Computed values

| Formula | Space group | Method | Result |
|---|---|---|---|
| Cu₂AuSn | F4̄3m, No. 216 | DFT (PBE) | cell volume (16 atoms) 266.0 Å³ |
| La₃Pd₄Hg₄ | Immm, No. 71 | DFT (PBEsol) | unit cell volume (Z = 2) 494.2 Å³ |
| AlVC₂ | R3m, No. 160 | DFT (PBE) | unit cell volume (hexagonal axes, Z = 3) 143.2 Å³ |
| Cu₂MgIn₂S₅ | Cm, No. 8 | r2SCAN+rVV10 | unit cell volume (20 atoms) 424.8 Å³ |